Calculated properties

Calculations on TiHgS2 [R-3m] with PET-OMAD-S (machine-learned potential) yield a volume of the conventional unit cell (hexagonal axes) of 239.9 Å³ and a number of atoms in the cell of 12.
With DFT-LDA, we obtain for B20 PtAl [P213] a unit cell volume (8 atoms) of 113.2 Å³.
Calculations on CaMoF6 [R-3m] with GGA-PBEsol yield a unit cell volume (hexagonal axes, 24 atoms) of 303.1 Å³.
Calculations on ZrTa [P4/nmm] with SOGGA yield a conventional cell volume of 79.10 Å³, a number of atoms in the cell of 4 and a volume per atom of 19.78 Å³.
Calculations on K3CdTl5 [Cmcm] with r2SCAN+rVV10 yield a unit-cell volume (Z = 4) of 1274 Å³.
With EAM (force field), we obtain for CoNi5 [P-6m2] a cell volume of 66.04 Å³ and a number of atoms in the cell of 6.
With r2SCAN meta-GGA, we obtain for Ta2ReOs4GeB2 [P4/mbm] a unit cell volume of 261.2 Å³ and a number of atoms in the cell of 20.
Calculations on InMnGaH6 [P312] with MS2 yield a unit cell volume (Z = 1) of 93.36 Å³.
With PET-OMat-S+D3(BJ) (machine-learned potential), we obtain for BiSbTe3 [Cm] a unit-cell volume (40 atoms) of 1317 Å³.
With r2SCAN+rVV10, we obtain for LiInOF2 [Pnma] a cell volume (20 atoms) of 247.0 Å³ and a volume per atom of 12.35 Å³.
With HSE06 hybrid DFT, we obtain for TaV2SiC4 [P3m1] a volume of the unit cell of 92.78 Å³ and a number of formula units Z of 1.
With r2SCAN meta-GGA, we obtain for Nb4CrCuB4 [P4/m] a cell volume of 114.4 Å³ and a number of atoms in the cell of 10.
Calculations on La2YMn4Sn4 [Immm] with PET-OMat-S (machine-learned potential) (remark: not the ground state) yield a cell volume (Z = 2) of 516.2 Å³.
With DFT-LDA, we obtain for Zr2HfCN2 [I4/mmm] a volume of the conventional unit cell (Z = 2) of 141.1 Å³.
Calculations on CCl3F3Si [C2/m] with r2SCAN+D3(BJ) yield a conventional cell volume of 662.7 Å³, a number of formula units Z of 4 and a volume per atom of 20.71 Å³.
Calculations on CuIn2PSe2 [I-4m2] with r2SCAN meta-GGA yield a unit cell volume (12 atoms) of 299.8 Å³.
With r2SCAN meta-GGA, we obtain for LiCu4Cd10Ga5S20 [P2] a unit cell volume of 876.8 Å³, a number of formula units Z of 1 and a volume per atom of 21.92 Å³.
Calculations on K3Nd(C2O4)3·3H2O [P-1] with r2SCAN+rVV10 yield a unit-cell volume of 738.4 Å³, a number of formula units Z of 2 and a volume per atom of 11.91 Å³.
Calculations on IrPtNi3Al5 [P4mm] with r2SCAN meta-GGA yield a unit cell volume (10 atoms) of 126.2 Å³.
Calculations on Sr3Hg [Fm-3m] with PW91 yield a cell volume V (Z = 4) of 582.5 Å³.
With GGA-PBEsol, we obtain for Au4Cu2Zn3 [C2/m] a volume of the conventional unit cell (18 atoms) of 264.5 Å³.
With PET-OMat-S (machine-learned potential), we obtain for Sc2IrCoGa4 [Amm2] a unit cell volume of 263.6 Å³, a number of atoms in the cell of 16 and a volume per atom of 16.47 Å³.
Calculations on TaMn2Ga [P4/mmm] with r2SCAN meta-GGA yield a conventional cell volume (Z = 1) of 54.95 Å³.
Calculations on Li2RaTe2 [I4/mmm] with GGA-PBE yield a unit cell volume (10 atoms) of 299.1 Å³ and a volume per atom of 29.91 Å³.
With SCAN, we obtain for WMo [Ama2] a unit cell volume of 253.2 Å³ and a number of formula units Z of 8.
Calculations on CrFe2Pt4 [C2/m] with r2SCAN meta-GGA yield a volume of the conventional unit cell of 800.8 Å³ and a number of atoms in the cell of 56.
Calculations on Pb2ZrSnO6 [P4/mmm] with SevenNet-0 (machine-learned potential) yield a cell volume of 144.8 Å³ and a number of formula units Z of 1.
Calculations on SnSi3O8 [C2] with GGA-PBEsol yield a volume of the conventional unit cell of 375.1 Å³ and a number of formula units Z of 2.
Calculations on SrCaMn2Bi4 [P4mm] with GGA-PBEsol (remark: not the ground state) yield a unit cell volume (8 atoms) of 218.3 Å³ and a volume per atom of 27.29 Å³.
With r2SCAN meta-GGA, we obtain for LaCuS2 [R-3m] a unit cell volume (hexagonal axes) of 354.4 Å³, a number of formula units Z of 3 and a volume per atom of 29.53 Å³.
Calculations on Cu7Tl [Fm-3m] with HSE06 hybrid DFT yield a conventional cell volume (32 atoms) of 432.8 Å³ and a volume per atom of 13.53 Å³.
With HSE06 hybrid DFT, we obtain for Cs2Zn3Se4 [Ibam] a volume of the conventional unit cell (Z = 4) of 1060 Å³.